First-principles data

compound & symmetry & system & theory & remark & result \\
\hline
HgIn2SnBr4 & C2/m & - & r²SCAN+rVV10 & - & zz component of the In electric-field-gradient tensor in its principal axis system 3.67 ×10²¹ V/m²; EFG asymmetry (In) 0.02; size of the In NMR quadrupolar coupling C_Q 68.5 MHz; maximum indium nuclear quadrupole resonance (NQR) frequency 11.4 MHz; zz component of the Sn electric-field-gradient tensor in its principal axis system 1.87 ×10²¹ V/m²; EFG asymmetry (Sn) 0.00 \\
La2O2Te & I4/mmm & O-site vacancy & r²SCAN with HSE06 band edges & further charges may be stable & FWHM at 300 K of the luminescence from electron capture by a centre of charge +2 0.45 eV \\
SnSi5C6 & R3 & Sb incorporated on the Si sublattice (site 2 of 3), 20% Sb doping & r2SCAN meta-GGA & - & lattice parameter a 5.591 Å; c 16.19 Å; mean dopant–neighbour distance over the 4 closest atoms 2.132 Å; relative variation of the volume per atom 9.076 % \\
KCdAcCl6 & P-31c & - & r²SCAN+rVV10 & - & V/N 31.8 Å3/atom \\
Y4HfN4 & I4/m & - & the Boltzmann equation for a metal (r²SCAN, scaled by Ziman's formula, with PBEsol's spin-orbit correction) & - & phonon-limited electrical resistivity at 77 K from the Ziman formula 4.18 micro-ohm cm \\
TiCoNiPt & Pmmm & - & r2SCAN meta-GGA & - & absorption cross section per particle volume (C_abs/V) for a small sphere immersed in water, 400 to 700 nm 6.9 μm²/μm³; absorption cross section per particle volume (C_abs/V) for a small sphere immersed in water, 700 to 1350 nm 1.6 μm²/μm³ \\
alpha-quartz SiO2 & P3221 & Ge on Si's site next to S on O's site & HSE06 hybrid DFT & the host may rearrange around Ge_Si–S_O(-2) & E_bind for Ge(Si)′ + S(O)^{×} + e⁻ ⇌ (Ge(Si)–S(O))′′ (isolated defects minus complex) 1.92 eV \\
LiTlMnCl6 & P312 & - & HSE06 hybrid DFT & - & computed bandgap energy 1.93 eV \\